Zr6NiGa2 (space group P-62m)
functional: DFT-r2SCAN
unit-cell volume: 179.5 Å³
number of formula units Z: 1
volume per atom: 19.94 Å³

Rb6O2ClI (space group P4/mmm)
functional: DFT-PBE
unit-cell volume: 350.8 Å³
number of formula units Z: 1

LaFe2C2 (space group Fmmm)
functional: DFT-r2SCAN
unit-cell volume (20 atoms): 246.5 Å³

TiNb2N3 (space group P4/mmm)
functional: DFT-PBEsol
unit-cell volume (12 atoms): 121.6 Å³
volume per atom: 10.14 Å³

FeNi4Ge3 (space group P4/mmm)
functional: DFT-PBEsol
unit-cell volume: 96.89 Å³
number of atoms in the cell: 8

rhombohedral iron(III) fluoride (space group R-3c)
functional: r²SCAN+U+rVV10
unit-cell volume (hexagonal axes, Z = 6): 290.2 Å³

InGa2N3 (space group Imm2)
functional: PET-OMat-S (machine-learned potential)
unit-cell volume: 156.9 Å³
number of formula units Z: 2
volume per atom: 13.08 Å³

β-ErH2 (space group Fm-3m)
functional: DFT-PBEsol
unit-cell volume: 136.3 Å³
number of atoms in the cell: 12
volume per atom: 11.36 Å³

B2 cesium hydride
functional: DFT-HSE06
unit-cell volume (Z = 1): 56.28 Å³

GeSc2Te4 (space group I-4m2)
functional: DFT-r2SCAN
unit-cell volume (Z = 2): 409.0 Å³
volume per atom: 29.21 Å³

Sr3Fe2O5 (space group Immm)
functional: r²SCAN+U+rVV10
unit-cell volume: 287.6 Å³
number of formula units Z: 2

KV4O10 (space group Cmcm)
functional: revTPSS
unit-cell volume: 811.2 Å³
number of atoms in the cell: 60

L12 ScIr3 (space group Pm-3m)
functional: DFT-r2SCAN
unit-cell volume: 60.16 Å³
number of atoms in the cell: 4

Ti2GaO (space group P63/mmc)
functional: DFT-PBEsol
unit-cell volume (8 atoms): 100.1 Å³

Mg2HgZn2Se5 (space group R3m)
functional: DFT-r2SCAN
unit-cell volume (hexagonal axes): 762.7 Å³
number of formula units Z: 3

TiMoPt4Ag2 (space group P-4m2)
functional: DFT-PBEsol
unit-cell volume: 123.3 Å³
number of formula units Z: 1

Ba4O3 (space group P6_3/mmc)
functional: r²SCAN+rVV10
unit-cell volume (14 atoms): 347.8 Å³

Hg2SO4 (space group P2/c)
functional: HSE06+D3
unit-cell volume: 235.3 Å³
number of atoms in the cell: 14

LuH (lutetium monohydride) (space group R-3m)
functional: DFT-PBEsol
unit-cell volume (hexagonal axes): 184.9 Å³
number of atoms in the cell: 12

ordered Mg0.25Cd0.5Hg0.25S (space group I-42m)
functional: vdW-DF3-opt2
unit-cell volume (16 atoms): 396.0 Å³

ordered W0.75Mo0.25 (space group P2_1/m)
functional: DFT-PBEsol
unit-cell volume: 125.0 Å³
number of atoms in the cell: 8

BaHfBi2O8 (space group C2/m)
functional: DFT-HSE06
unit-cell volume (24 atoms): 384.0 Å³

La6GeTe7 (space group P2_1)
functional: r²SCAN+rVV10
unit-cell volume: 1775 Å³
number of formula units Z: 4

simple cubic bismuth
functional: PET-MAD-S 1.6 (machine-learned potential)
unit-cell volume (1 atom): 34.48 Å³
volume per atom: 34.48 Å³

Ba6NO3F2 (space group C2/m)
functional: DFT-r2SCAN
unit-cell volume (24 atoms): 521.7 Å³

ScZn3AlO6 (space group R3m)
functional: DFT-r2SCAN
unit-cell volume (hexagonal axes): 368.5 Å³
number of atoms in the cell: 33

B2 cobalt aluminide (space group Pm-3m)
functional: DFT-PBE
unit-cell volume (Z = 1): 23.17 Å³

LaYH6O6 (space group P-6)
functional: DFT-PBEsol
unit-cell volume: 127.4 Å³
number of formula units Z: 1
volume per atom: 9.101 Å³

Lu2W3O12 (space group R-3c)
functional: DFT-r2SCAN
unit-cell volume (hexagonal axes): 2147 Å³
number of formula units Z: 6
volume per atom: 21.05 Å³

ordered Mg0.75Zn0.25O (space group P4/mmm)
functional: DFT (LDA)
unit-cell volume (8 atoms): 73.68 Å³

CdSnO3 (space group C2/m)
functional: DFT-PBEsol
unit-cell volume (20 atoms): 272.5 Å³
volume per atom: 13.62 Å³

Ta (space group Fm-3m)
functional: DFT (LDA)
unit-cell volume: 70.88 Å³
number of atoms in the cell: 4
volume per atom: 17.72 Å³